DFT results

formula & symmetry & functional & magnitude of CQ(S) [MHz] & highest S NQR frequency [MHz] \\
\hline
hauerite (MnS2) & Pa-3 & r2SCAN & 40.5 & 20.3 \\